DFT results

Task: estimate the HSE06 + spin-orbit coupling result for GaSb/In$_{0.875}$Ga$_{0.125}$As$_{0.8125}$Sb$_{0.1875}$, (001) orientation, at the in-plane lattice constant of GaSb.
Answer: conduction band discontinuity ΔE$_{c}$ (positive if higher in In$_{0.875}$Ga$_{0.125}$As$_{0.8125}$Sb$_{0.1875}$) -0.837 eV, valence band discontinuity ΔE$_{v}$ (positive if higher in GaSb) 0.395 eV, computed band gap of GaSb 0.589 eV and computed band gap of In$_{0.875}$Ga$_{0.125}$As$_{0.8125}$Sb$_{0.1875}$ 0.147 eV

Task: estimate the r²SCAN+rVV10 result for NiRu$_{3}$ (Imm2, No. 44).
Answer: near-Fermi-level density of states (DOS, window half-width ≈ 0.2 eV) 1.000 states/eV per atom and average band velocity magnitude at E$_{F}$ 3.587 10⁵ m/s

Q: What does r²SCAN give for O$_{3}$PbZr (I4/mcm, No. 140)?
A: The hull distance is 56 meV atom⁻¹, the cohesive energy is 6.09 eV/atom, the ρ is 8.14 g/cm3 and the formation energy E$_{f}$ calculated with spin–orbit coupling (SOC) is -2.622 eV/atom.
In experiments on O3PbZr (Pbam), the density is 8.3 g/cm³.

Q: What does PBE0 give for the germanium vacancy neighboring hydrogen at an interstitial site in hexagonal GeO$_{2}$ (remark: v_Ge–H_i(+1) can rearrange into a lower defect; v_Ge–H_i can rearrange into a lower defect)?
A: The (1+/0) defect level above the top of the valence band is 2.68 eV.

Task: estimate the PET-OMAD-S (machine-learned potential) result for VPtAl2 (P4/mmm).
Answer: atomic volume 14 Å³ per atom

Task: estimate the r²SCAN+rVV10 result for GaIn$_{3}$N$_{4}$ (I$\bar{4}$2m, No. 121).
Answer: magnetization M 0.0 μB/atom

Q: What does r²SCAN give for the neutral silver vacancy in AgAs$_{2}$La$_{2}$MnO$_{2}$ (P$\bar{4}$m2, No. 115) (Ag-rich conditions)?
A: The ΔE$_{f}$ is 0.7 eV.

Task: estimate the OFR2 result for CdLaPb (P6$_{3}$mc, No. 186).
Answer: heat of formation -0.5 eV/atom

Q: What does r²SCAN give for HfTiNiRh (F-43m)?
A: The imaginary part of the dielectric constant due to interband transitions at 0.5 eV is 100, the imaginary part of the dielectric constant due to interband transitions at 0.75 eV is 34, the imaginary part of the dielectric constant due to interband transitions at 1 eV is 21, the imaginary part of the dielectric constant due to interband transitions at 1.25 eV is 20, the imaginary part of the dielectric constant due to interband transitions at 1.5 eV is 13 and the imaginary part of the dielectric constant due to interband transitions at 2 eV is 6.9.

Q: What does r²SCAN give for Ge$_{3}$Te$_{3}$Y$_{10}$ (P$\bar{6}$2m, No. 189)?
A: The elastic stiffness constant C$_{11}$ is 138 GPa, the elastic stiffness constant C$_{12}$ is 51.6 GPa, the elastic stiffness constant C$_{13}$ is 34.4 GPa, the elastic stiffness constant C$_{33}$ is 118 GPa and the elastic stiffness constant C$_{44}$ is 37.2 GPa.

Task: estimate the rev-vdW-DF2 result for S (C2/c, No. 15) (-1.5% biaxial strain parallel to (100)).
Answer: average electron effective mass 0.65 mₑ

Task: estimate the r²SCAN result for AtCsO$_{3}$ (R3m, No. 160).
Answer: mean Bader effective charge Q$_{B}$ of Cs 0.86 e, mean Bader effective charge Q$_{B}$ of At 2.66 e and mean Bader effective charge Q$_{B}$ of O -1.17 e